DFT results

Within DFT-r2SCAN, orthorhombic ordered CdTe0.75Se0.25 (Pmm2, orthorhombic) is found to have an EPC constant λ at a p-type doping level of 0.1 holes/atom (r2SCAN) of 0.26, a logarithmic average phonon frequency ω_log at 0.1 holes per atom in r2SCAN of 5.6 meV, a Tc (anisotropic, r2SCAN, 0.1 holes/atom) of 0.0 K and a r2SCAN-calculated critical temperature for superconductivity at a hole doping level of 0.1 per atom of 0.0 K.